Computed values

| crystal | space group | case | functional | binding energy for single-F insertion [eV] | relaxation volume of one F interstitial [Å3] | change in the cell's net magnetic moment due to a single fluorine interstitial [μB] |
|---|---|---|---|---|---|---|
| Nb2Te3 | C2/m, monoclinic | F at an interstitial site | r²SCAN+rVV10 | 2.37 | 79.9 | 0.00 |